Simulation summary

Formula  Symmetry  System  Theory  Remark  Result
magnesium germanium arsenide  I-42d, #122  -  HSE06  -  phonon thermal conductivity along a at 300 K from the BTE with HSE06 force constants 15.05 W/m·K; lattice thermal conductivity κb at 300 K from HSE06 BTE calculations 15.05 W/m·K; lattice part of the thermal conductivity parallel to c at 300 K (Boltzmann transport theory, HSE06 hybrid DFT) 17.13 W/m·K; MFP below which phonons contribute 50% of κ_lat at 300 K (HSE06, BTE) 177.8 nm; κL,avg (300 K, isotopically pure, BTE, HSE06) 16.11 W/m·K; fraction of the scattering of heat-carrying phonons arising from four-phonon (4ph) processes in an HSE06 Boltzmann transport calculation at 300 K 9.8 %
HoFe3Ge2  Pnma  -  r²SCAN  -  mean E_vac for a set of vacancies 1.26 eV
(NH4)2CrF5·6H2O  P-3c1  -  r2SCAN+U+rVV10  -  mean local plus induced spin moment per Cr atom 3 μ_B
glassy O-Hf (33.3 at.% Hf, balance O)  -  beryllium-for-hafnium substitution, mean over sites  r²SCAN  the same calculation in HSE06 failed its lab check; a learned potential made the glass  (0/-) charge transition level above the VBM 1.42 eV; (-/2-) charge transition level above the VBM 0.65 eV; (0/2-) charge transition level above the VBM 1.03 eV
CsNH2  P1, #1  -  HSE06  -  theoretical direct gap Eg^dir 3.23 eV; theoretical electronic band gap Eg with SOC included 3.11 eV
PdPt2Al2  P4/mbm  -  r²SCAN  -  reflectivity (450 nm) 53 %; reflectivity (550 nm) 54 %; reflectivity (633 nm) 55 %; reflectivity (650 nm) 55 %
Ca2AgIn  P4/mmm, #123  -  r²SCAN  -  softest optical mode frequency at q = 0 (negative if unstable) 68.98 cm^-1
ScGe2TaO8  I-4m2, #119  -  r²SCAN  -  zz component of the Sc electric-field-gradient tensor in its principal axis system 5.85 ×10²¹ V/m²; EFG asymmetry parameter η at the Sc site 0.00; magnitude of e²qQ/h at the Sc site 31.1 MHz; maximum scandium nuclear quadrupole resonance (NQR) frequency 6.67 MHz; zz component of the Ta electric-field-gradient tensor in its principal axis system 17.1 ×10²¹ V/m²; EFG asymmetry parameter η at the Ta site 0.00
Sc4SeS5  C2/m, #12  at 300 K  r²SCAN  -  wavenumber below which modes carry 50% of the heat in a polycrystal with 100 nm grains 83 cm^-1; wavenumber below which modes carry 90% of the heat in a polycrystal with 100 nm grains 203 cm^-1
La2NBi  P4/nmm, #129  -  WC  -  mean density of states in a window of roughly ±0.2 eV centred on EF 0.135 states/eV per atom
1L SnS on a Ru(0001) electrode  -  -  r2SCAN+rVV10  the sheet didn't stay whole  rigid work of separation 2.97 J m⁻²; interface distance d 2.37 angstrom; work function Φ of the contact 5.08 eV; vacuum-level shift ΔE_vac upon sheet adsorption -0.717 eV
Dy5Au2Bi  I4/mcm, #140  -  r²SCAN  -  average partial charge on dysprosium by Bader partitioning 1.32 e; average partial charge on gold by Bader partitioning -2.29 e; average partial charge on bismuth by Bader partitioning -1.94 e
Ta2AgCu5  P4/mmm, #123  -  PBEsol  -  theoretical energy band gap 0.00 eV
MgZrIn2  Cmmm  -  r²SCAN  -  wavelength of the reflectance dip 660 nm; reflectance R(λ_dip) 52 %
Na2HPO4  P21/c  at 300 K  r²SCAN  -  phononic part of the thermal conductivity for heat flow along the crystallographic a axis 1.1 W/m·K; lattice thermal conductivity along [010] 2.0 W/m·K; phonon thermal conductivity parallel to c 1.2 W/m·K
Sc6SnGeSe4  C2/m, #12  -  r²SCAN  -  mass per unit volume 5.004 g/cm³; mean nearest-neighbour distance 2.734 angstrom; a-axis lattice constant 20.50 angstrom; lattice parameter b 3.910 angstrom; lattice parameter c 6.815 angstrom; β (conventional cell) 109.3 deg
Hf2CoIr2CuGa2  P-4m2, #115  -  r²SCAN  -  Fermi-level density of states g(EF) in the presence of SOC 0.42 per eV per atom
Ti2CAs  R-3m, #166  -  r²SCAN  -  mean density of states in a window of roughly ±0.2 eV centred on EF 0.578 states/eV per atom; avg. Fermi velocity vF 3.626 10⁵ m/s; intraband plasma frequency ωp (isotropic average) 4.139 eV; basal-plane Drude plasma energy ħω_p 4.942 eV; ρ0λ averaged over transport directions 11.76 10⁻¹⁶ Ω m²; in-plane ρ0 × λ (⊥ c) 8.288 10⁻¹⁶ Ω m²
AuBS2  C2/c, #15  free carriers (electrons)  r2SCAN+SOC  -  absolute Seebeck coefficient S(T = 600 K) at doping level N = 1e+18 cm⁻³ -726 uV/K; absolute Seebeck coefficient S(T = 600 K) at doping level N = 1e+19 cm⁻³ -527 uV/K; absolute Seebeck coefficient S(T = 600 K) at doping level N = 1e+20 cm⁻³ -330 uV/K; absolute Seebeck coefficient S(T = 600 K) at doping level N = 1e+21 cm⁻³ -138 uV/K
Sr3CaCu2O6  Cm, #8  -  r²SCAN  -  mean on-site force constant Φii of Sr 138 N/m; mean on-site force constant Φii of Ca 105 N/m; mean on-site force constant Φii of Cu 234 N/m; mean on-site force constant Φii of O 134 N/m
Mg2Rh  Cmcm, #63  -  r²SCAN  -  interband ε2 at 3 eV 10; interband ε2 at 5 eV 4.3
EuGe2-type calcium disilicide  -  -  r²SCAN  -  electrical resistivity of a square nanowire 8 nm wide at 300 K (r2SCAN, with any SOC correction) 55.6 μΩ cm; Drude transport lifetime τtr at T = 300 K 23.6 fs; ρph(77 K) from Ziman's formula (r2SCAN, with any SOC correction) 2.77 μΩ cm; ħω_p (r²SCAN) 2.98 eV; relative increase in electron-phonon resistivity with temperature at 300 K in r²SCAN (spin-orbit correction included, if any) 0.398 % per K; resistivity anisotropy ρ_max/ρ_min (r2SCAN, with any spin-orbit correction) 1.62
KHgF6  P-1, #2  -  r2SCAN shifted to the HSE06 gap  -  theoretical offset of the absorption onset above the band gap 0.03 eV; E_onset (direct absorption, α = 10/μm) 2.36 eV; direct absorption coefficient at 589 nm 0.00 per μm; photovoltaic efficiency limit of a 0.5 μm film from direct optical transitions 17.2 %
V2MoTe6  C2/m, #12  -  r2SCAN+rVV10  -  stiffness matrix element C46 10.9 GPa